{"formula": "L12 PtNi3", "sg": "Pm-3m", "case": "+2% biaxial strain in the (110) plane, other dimensions held", "xc": "PET-OMat-S (machine-learned potential)", "lowest optical phonon at the zone centre (negative if imaginary) [cm⁻¹]": 134.2}